| Compound | Space group | Functional | Result |
|---|---|---|---|
| La<sub>2</sub>TiVO<sub>6</sub> | P2<sub>1</sub>/c | r2SCAN+U | electron occupation of the 5d subshell per lanthanum atom 1.1; barycentre of the filled part of the La 5d band referenced to the valence band edge E<sub>v</sub> -5.32 eV; electron occupation of the 4f subshell per lanthanum atom 0.2; barycentre of the filled part of the La 4f band referenced to the valence band edge E<sub>v</sub> -4.21 eV; electron occupation of the 3d subshell per titanium atom 1.9; barycentre of the filled part of the Ti 3d band referenced to the valence band edge E<sub>v</sub> -5.59 eV |
| Y4CoSn | C2/c | r2SCAN | electron occupation of the 4d subshell per yttrium atom 2.1; occupied Y 4d band center relative to the Fermi level -1.51 eV; electron occupation of the 3d subshell per cobalt atom 7.8; occupied Co 3d band center relative to the Fermi level -1.89 eV; electron occupation of the 5s subshell per tin atom 1.4; occupied Sn 5s band center relative to the Fermi level -7.49 eV |
| SrPdAu2Ge | Imm2 | r2SCAN | electron occupation of the 4p subshell per germanium atom 3.2; occupied Ge 4p band center relative to the Fermi level -3.42 eV |
| Rb<sub>3</sub>AsO<sub>3</sub> | P2<sub>1</sub>3 | r2SCAN | electron occupation of the 2p subshell per oxygen atom 5.2; barycentre of the filled part of the O 2p band referenced to the valence band edge E<sub>v</sub> -2.10 eV |